r2SCAN gives Mg2Pd (Fd-3m) a plasma frequency of 4.29 eV, a rms Fermi velocity of 5.87 ×10⁵ m/s and a resistivity times mean free path of 17.2 ×10⁻¹⁶ Ω m².
r2SCAN predicts that monoclinic LaRh₂Bi₂ intermetallic (P2₁/m) has a plasma frequency of 3.46 eV, a rms Fermi velocity of 4.19 ×10⁵ m/s, a resistivity times mean free path of 18.3 ×10⁻¹⁶ Ω m², a lowest plasma frequency of 2.57 eV, a highest plasma frequency of 3.90 eV and a resistivity times mean free path along best axis of 14.8 ×10⁻¹⁶ Ω m².
r2SCAN gives CaAu2P4 (Fddd) a plasma frequency of 0.32 eV, a rms Fermi velocity of 2.10 ×10⁵ m/s, a lowest plasma frequency of 0.31 eV, a highest plasma frequency of 0.33 eV and a resistivity times mean free path along best axis of 979 ×10⁻¹⁶ Ω m².
r2SCAN gives tetragonal scandium zirconium titanium silicide ScZr₄TiSi₄ (P4/m) a plasma frequency of 1.91 eV, a rms Fermi velocity of 2.21 ×10⁵ m/s, a resistivity times mean free path of 32.5 ×10⁻¹⁶ Ω m², a lowest plasma frequency of 1.82 eV, a highest plasma frequency of 1.95 eV and a resistivity times mean free path along best axis of 31.8 ×10⁻¹⁶ Ω m².